DFT results

[r2SCAN+rVV10] YMnInSe3 (space group P21/m): rms displacement of In along the a axis at 298 K = 0.194 Å, root-mean-square displacement of indium atoms along b at 298 K = 0.190 Å, rms thermal displacement of In atoms parallel to c at 298 K = 0.168 Å, rms displacement of Se along the a axis at 298 K = 0.124 Å, root-mean-square displacement of selenium atoms along b at 298 K = 0.111 Å, rms thermal displacement of Se atoms parallel to c at 298 K = 0.132 Å
[r2SCAN+rVV10] Rb2OsO2Cl4 (space group I4/mmm): main component Vzz of the EFG tensor at Rb = -1.80 ×10²¹ V/m², EFG asymmetry parameter η at the Rb site = 0.00, magnitude of e²qQ/h at the Rb site = 5.80 MHz, highest zero-field quadrupole resonance frequency of the Rb nuclei = 2.90 MHz, main component Vzz of the EFG tensor at O = -9.11 ×10²¹ V/m², EFG asymmetry parameter η at the O site = 0.00
[DFT-HSE06] Fr6NiSi2O8 (space group P-1): calculated bandgap = 3.54 eV
[r2SCAN+rVV10] Ba3SeF3 (space group R-3): energy above the ground-state hull = 65 meV per atom, E_coh = 5.05 eV per atom, theoretical density = 4.72 g/cm3
[DFT-r2SCAN] LuPdIn (space group P-62m): E_form = -0.86 eV per atom
[DFT-r2SCAN] Nd2O3 (space group R-3c), (11-20)-oriented surface: γ_surf = 1.15 J m⁻²
[DFT-r2SCAN] Sr2NiPt3Ge4 (space group P-4m2): main component Vzz of the EFG tensor at Sr = 1.72 ×10²¹ V/m², EFG asymmetry parameter η at the Sr site = 0.41, magnitude of e²qQ/h at the Sr site = 12.7 MHz, highest zero-field quadrupole resonance frequency of the Sr nuclei = 2.08 MHz, main component Vzz of the EFG tensor at Ni = 0.39 ×10²¹ V/m², EFG asymmetry parameter η at the Ni site = 0.00
[DFT-r2SCAN] SrPuO2Cl (space group P21/m): magnetic moment on the plutonium atom = 4.12 μ_B
[DFT-HSE06] C14H28N12O10 (space group P-1): calculated smallest valence-to-conduction band separation at the same k-point = 5.71 eV, calculated band gap including spin-orbit coupling = 5.69 eV
[DFT-r2SCAN] Mg2Pd5Pt (space group Pbam): E_form = -0.49 eV per atom
[DFT-r2SCAN] TaV4Mo (space group Cmmm): theoretical density = 9.164 g/cm3, mean nearest-neighbor separation = 2.556 Å, cell length a = 4.386 Å, lattice parameter b = 12.89 Å, length of lattice vector c = 3.082 Å, mean distance between the tantalum site and the 14 closest atoms = 2.880 Å
[r2SCAN+rVV10] AsSeI (space group P21/c): single-crystal elastic constant C46 = 0.0 GPa
[DFT-r2SCAN] SrYIr4 (space group F-43m): V/N = 18.4 Å3/atom
[PBE0] In2AlGaS4 (space group P1), at the lattice parameters of In2AlGaSe4: calculated lowest direct band-gap energy E_dir = 2.729 eV
[DFT-HSE06] Zn2GaPN4 (space group I-4), Mn on the Zn site, site 2a: 0 0 0: E(+1/0) - E_VBM = 0.51 eV, E_CBM - E(+1/0) = 3.37 eV
[r2SCAN+rVV10] Cs2CeHo2S6 (space group C2/m) (remark: 4f levels left out): energy above the ground-state hull = 16 meV per atom, theoretical density = 4.53 g/cm3
[DFT-r2SCAN] γ′-Fe3PtN, (111)-oriented surface: γ_surf = 1.99 J m⁻²
[r2SCAN+rVV10] Cr2GeVTe6 (space group R3): total DOS at the Fermi energy calculated with SOC = 0.39 per eV per atom
[DFT-r2SCAN] AgMgF3 (space group Pnma): rms vibrational amplitude of silver along a single axis at T = 0 K = 0.047 Å, rms vibrational amplitude of magnesium along a single axis at T = 0 K = 0.049 Å, rms vibrational amplitude of fluorine along a single axis at T = 0 K = 0.067 Å
[rev-vdW-DF2] SnCdTe2 (space group P63mc): V/N = 36.6 Å3/atom
[PBEsol+DMFT at 600 K with a fixed double counting, paramagnetic] Ti2CrGa5 (space group P4/mmm), double counting: fixed, bands: pbesol, kelvin: 600: charge gap of the paramagnetic DMFT solution = 0.0 eV, DMFT mass enhancement = 2.31, linear specific-heat coefficient γ (DMFT, per f.u.) = 27.6 mJ/(mol K²), long-time μ_loc (DMFT) = 1.50 μ_B, DMFT instantaneous local magnetic moment = 2.5 μ_B
[DFT-r2SCAN] NaAuO2 (space group Cmcm): magnitude of e²qQ/h at the O site = 9.23 MHz, highest zero-field quadrupole resonance frequency of the O nuclei = 2.74 MHz
[DFT-r2SCAN] Dy6Cu16Al7 (space group Fm-3m): E_form = -0.41 eV per atom
[PBEsol0] C8H10N14O4 (space group P-1), ε_biax = -2% in the (001) plane: calculated bandgap = 3.79 eV